r²SCAN+rVV10 gives a-Se0.48Ge0.25In0.16Sb0.11 (remark: a learned potential made the glass) a ρ of 5.298 g/cc, a tensile modulus of 31.377 GPa, an average CN of 3.283, a mean bond distance of 2.642 Å and an energy of formation from the elements of -0.255 eV atom⁻¹. r²SCAN+rVV10 predicts that PoTe2 (space group Pnnm) has a mass density of 6.55 g/cc and a cohesive energy (E_coh) of 2.46 eV atom⁻¹. r2SCAN gives Ni8Co3 (space group C2/m) a mass density of 9.23 g/cc, an energy relative to competing phases of 10 meV per atom, a cohesive energy (E_coh) of 4.68 eV atom⁻¹ and a Fermi-level density of states of 0.84 per eV per atom. r2SCAN gives GaSi2PO2N4 (space group P1) a mass density of 3.42 g/cc, an energy relative to competing phases of 48 meV per atom and a cohesive energy (E_coh) of 5.45 eV atom⁻¹. r2SCAN predicts that BaIn2Ge2 (space group P-3m1) has a mass density of 5.97 g/cc, an energy relative to competing phases of 0 meV per atom, a cohesive energy (E_coh) of 3.36 eV atom⁻¹ and a Fermi-level density of states of 0.07 per eV per atom. r²SCAN+rVV10 predicts that amorphous Ta39La33Hf28 oxide (remark: a learned potential made the glass) has a ρ of 7.62 g/cc. r2SCAN predicts that HgS2 (space group Pnnm) has a mass density of 5.74 g/cc and a cohesive energy (E_coh) of 2.16 eV atom⁻¹. r2SCAN gives WLaO4Cl (space group P21/c) a mass density of 5.94 g/cc, an energy relative to competing phases of 205 meV per atom and a cohesive energy (E_coh) of 6.20 eV atom⁻¹. r2SCAN gives W2Ge (space group P4/nmm) a mass density of 15.78 g/cc, an energy relative to competing phases of 74 meV per atom, a cohesive energy (E_coh) of 6.53 eV atom⁻¹ and a Fermi-level density of states of 0.20 per eV per atom. r2SCAN predicts that GaPd2Li (space group P63/mmc) has a mass density of 7.60 g/cc, an energy relative to competing phases of 188 meV per atom, a cohesive energy (E_coh) of 3.67 eV atom⁻¹ and a Fermi-level density of states of 0.30 per eV per atom. r2SCAN predicts that MgLi2GeS4 (space group I-4) has a mass density of 2.37 g/cc, an energy relative to competing phases of 2 meV per atom and a cohesive energy (E_coh) of 3.77 eV atom⁻¹. r²SCAN+rVV10 gives a-Hf0.59Sr0.24Si0.1Zr0.07O1.76 (remark: a learned potential made the glass) a ρ of 7.053 g/cc, a tensile modulus of 95.183 GPa, an average cation coordination of 6.050, a mean bond distance of 2.201 Å and an energy of formation from the elements of -3.570 eV atom⁻¹. r2SCAN gives gupeiite (triiron silicide) a mass density of 7.31 g/cc, a cohesive energy (E_coh) of 4.87 eV atom⁻¹ and a Fermi-level density of states of 0.69 per eV per atom. Experimentally, it has a density of 7.191 g/cm³ (single crystal, 293 K). r2SCAN gives RhFeSc2 (space group Fm-3m) a mass density of 6.39 g/cc and a cohesive energy (E_coh) of 4.96 eV atom⁻¹. r2SCAN predicts that Sn22GdSbO48 (space group Cm) has a mass density of 6.91 g/cc, an energy relative to competing phases of 21 meV per atom and a cohesive energy (E_coh) of 4.89 eV atom⁻¹. r²SCAN+rVV10 gives a-Si0.63Zn0.19Ti0.18O1.81 (remark: a learned potential made the glass) a ρ of 2.89 g/cc. r2SCAN predicts that PdVAsO (space group P4/nmm) has a mass density of 6.87 g/cc. r2SCAN predicts that HfO2 (hafnium oxide) (space group Pa-3) has a mass density of 10.18 g/cc, an energy relative to competing phases of 151 meV per atom and a cohesive energy (E_coh) of 7.67 eV atom⁻¹. In experiments on HfO2 (monoclinic, P21/c), the cohesive energy is 7.6959 eV per atom (0 K). In experiments on HfO2 (phase not stated), the density is 10.2 g/cm³. r2SCAN predicts that Ta3Ca2Li2O10 (space group I4/mmm) has a mass density of 6.48 g/cc, an energy relative to competing phases of 58 meV per atom, a cohesive energy (E_coh) of 6.54 eV atom⁻¹ and a Fermi-level density of states of 0.15 per eV per atom. r²SCAN+rVV10 predicts that MoAu2CO6 (space group P-1) has a mass density of 6.53 g/cc, an energy relative to competing phases of 90 meV per atom, a cohesive energy (E_coh) of 5.03 eV atom⁻¹ and a Fermi-level density of states of 0.14 per eV per atom. r2SCAN gives TiSiO4 (titanium orthosilicate) (space group P2/c) a mass density of 4.353 g/cc, a mean nearest-neighbor separation of 1.790 Å, an a-axis length of 4.354 Å, a lattice parameter b of 5.231 Å, a length of lattice vector c of 4.692 Å and a lattice angle β of the conventional cell of 92.35 degrees. r2SCAN gives Ga3Ru2Ca (space group Cmcm) a mass density of 6.93 g/cc, an energy relative to competing phases of 21 meV per atom, a cohesive energy (E_coh) of 4.29 eV atom⁻¹ and a Fermi-level density of states of 0.46 per eV per atom. r²SCAN+U gives K3MoF6 (potassium hexafluoromolybdate(III)) (space group Fm-3m) a mass density of 2.96 g/cc. Experimentally, it has a density of 3.23 g/cm³ ((NH4)3FeF6 type). r2SCAN gives Al9Mn2 (space group C2/m) a mass density of 3.58 g/cc, an energy relative to competing phases of 29 meV per atom, a cohesive energy (E_coh) of 3.66 eV atom⁻¹ and a Fermi-level density of states of 0.39 per eV per atom.